r2SCAN predicts that Ag1 Ge1 Si2 Sr2 (space group Fmmm) has a volume of the conventional unit cell of 1168 Å³ and a number of atoms in the cell of 48.
r2SCAN predicts that BiPO4 (space group P3221) has a volume of the conventional unit cell of 275.0 Å³ and a number of atoms in the cell of 18.
PBE gives C2 Mg1 Sc2 (space group P-3m1) a volume of the conventional unit cell (5 atoms) of 67.60 Å³.
r2SCAN predicts that Co1 Ge1 Tm1 (space group Pnma) has a volume of the conventional unit cell of 203.8 Å³ and a number of formula units Z of 4.
r2SCAN predicts that Hf1 N2 O1 Zr1 (space group I4mm) has a volume of the conventional unit cell of 175.4 Å³ and a number of formula units Z of 2.
r2SCAN predicts that F1 O2 Ta1 (space group Imma) has a volume of the conventional unit cell of 242.6 Å³ and a number of atoms in the cell of 16.
MACE-MPA-0+D3(BJ) (machine-learned potential) predicts that As1 In6 N1 P4 (space group R3) has a volume of the conventional unit cell (hexagonal axes) of 862.3 Å³ and a number of formula units Z of 3.
PET-OMAD-S (machine-learned potential) predicts that Ga3Al3P4N2 (space group P3m1) has a volume of the conventional unit cell of 201.3 Å³ and a number of atoms in the cell of 12.
PBE gives C2 Pt1 Rb2 (space group P-3m1) a volume of the conventional unit cell of 135.8 Å³, a number of atoms in the cell of 5 and a volume per atom of 27.17 Å³.
HISS predicts that GeTe2 (space group Pbcn) has a volume of the conventional unit cell of 370.0 Å³ and a number of formula units Z of 4.
RPBE gives half-Heusler MnNiSb (space group F-43m) a volume of the conventional unit cell of 212.8 Å³ and a number of atoms in the cell of 12.
r2SCAN predicts that PtHfO4 (space group Pmn21) has a volume of the conventional unit cell of 139.8 Å³ and a number of formula units Z of 2.
LDA gives Ba2 O6 Sb1 Ta1 (space group Fm-3m) a volume of the conventional unit cell (Z = 4) of 593.7 Å³ and a volume per atom of 14.84 Å³.
r2SCAN predicts that Nb4 Si4 Ta1 Ti1 (space group P4/m) has a volume of the conventional unit cell (Z = 1) of 156.5 Å³ and a volume per atom of 15.65 Å³.
PBEsol predicts that Cr1 Pt4 V1 (space group Pmmn) has a volume of the conventional unit cell (Z = 2) of 169.0 Å³.
r2SCAN gives Ag1 Al1 Cu1 F6 (space group P-31c) a volume of the conventional unit cell of 235.1 Å³ and a number of formula units Z of 2.
HSE06 predicts that Cd2 Cl6 Sr1 (space group C2/m) has a volume of the conventional unit cell (Z = 2) of 527.7 Å³.
PET-OMat-S (machine-learned potential) gives Ta1 V4 W1 (space group Cmmm) a volume of the conventional unit cell (12 atoms) of 176.0 Å³.
r2SCAN gives Cd1 O1 (space group R3m) a volume of the conventional unit cell (hexagonal axes) of 297.2 Å³, a number of atoms in the cell of 18 and a volume per atom of 16.51 Å³.
r²SCANh predicts that N48 U1 W23 (space group C222) has a volume of the conventional unit cell (144 atoms) of 3001 Å³.
SCAN predicts that HfZr3O (space group Pm-3m) has a volume of the conventional unit cell (Z = 1) of 92.24 Å³.
PBEsol predicts that Cr5 Pt1 (space group Cmmm) (remark: doubtful) has a volume of the conventional unit cell (12 atoms) of 147.0 Å³ and a volume per atom of 12.25 Å³.
PBEsol gives Cu6InGe (space group P4/mmm) a volume of the conventional unit cell of 103.2 Å³, a number of atoms in the cell of 8 and a volume per atom of 12.90 Å³.
PBE+D3 predicts that Ag2 Cu1 I1 S3 Te1 (space group Cm) has a volume of the conventional unit cell of 390.9 Å³ and a number of atoms in the cell of 16.
r2SCAN gives Al2 O5 Sr2 (space group Pbam) a volume of the conventional unit cell of 214.7 Å³ and a number of atoms in the cell of 18.
r²SCAN+rVV10 gives Ag2 Ca3 P4 Sn2 (space group P-3m1) a volume of the conventional unit cell of 257.6 Å³ and a number of atoms in the cell of 11.
PBEsol gives Ge2 La1 O10 Sc2 Y1 (space group C2) a volume of the conventional unit cell (Z = 2) of 413.6 Å³.
MACE-MPA-0 (machine-learned potential) predicts that F1 K1 O2 Se1 (space group P2<sub>1</sub>/m) has a volume of the conventional unit cell (Z = 2) of 207.3 Å³.
PET-MAD-S 1.6 (machine-learned potential) predicts that Mo3 Se12 W1 (space group P-1) has a volume of the conventional unit cell of 362.7 Å³ and a number of formula units Z of 1.
OFR2 predicts that Mg4TaNbN6 (space group Cm) has a volume of the conventional unit cell of 312.7 Å³ and a number of atoms in the cell of 24.
MACE-MPA-0 (machine-learned potential) gives Cs2SeSO5 (space group P1) a volume of the conventional unit cell of 240.4 Å³ and a number of atoms in the cell of 9.
r2SCAN predicts that Mn3 Si1 Ta2 (space group R-3m) has a volume of the conventional unit cell (hexagonal axes) of 241.3 Å³ and a number of formula units Z of 3.